First-principles data

crystal & space group & theory & remark & result \\
\hline
ordered Mg$_{2}$Si$_{0.5}$Ge$_{0.5}$ & P4/mmm & r2SCAN meta-GGA & - & crystallographic density D$_{x}$ 2.578 g cm⁻³; average nearest-neighbor distance 2.744 Å; average distance between Ge and its 8 nearest neighbours 2.748 Å; average distance between Si and its 8 nearest neighbours 2.743 Å \\
amorphous Al62Zr33Ti5 oxide & - & r2SCAN+rVV10 & a learned potential made the glass & dens. 4.165 g cm⁻³; E-modulus 155.542 GPa; mean cationic coordination number ⟨CN⟩ 5.324; avg. bond length 1.950 Å; formation energy E$_{f}$ -3.369 eV per atom \\